First-principles data

Ca2ZnN2(001) [I4/mmm] on MgS(100) [Fm-3m]; r2SCAN+rVV10; ideal work of separation (W_sep): 1.45 J m⁻²; shortest nearest-neighbour distance across the interface: 2.35 Å; interfacial dipole: -3.14 eV